Calculated properties

ErCrO4 in I4122; r2SCAN+U; N_V (300 K): 5.2e+20 per cm³; valence-band separation E_v1 − E_v2 within the VBM spin channel: 0.00 eV; ΔE to VB top of opposite spin: 2.08 eV